First-principles data

At the HSE06 level, Cu₂HfSe₅Sr₂ (C2/m) shows a theoretical smallest direct gap of 1.053 eV.

According to BLYP+U+SOC, LaMg₂Y (Fm3̄m) has a density of states within about 0.2 eV of the Fermi energy of 1.098 states/eV per atom.

According to r2SCAN+rVV10, CuKPuSSe₂ (P2₁/m) has a density of states at the Fermi energy including spin-orbit interaction of 0.41 per eV per atom.

At the r2SCAN+D3(BJ) level, 4Ha-Se₂Ta ((0001) plane strained biaxially by -1%) shows a lowest optical phonon frequency at Γ (imaginary shown as negative) of 14.67 1/cm.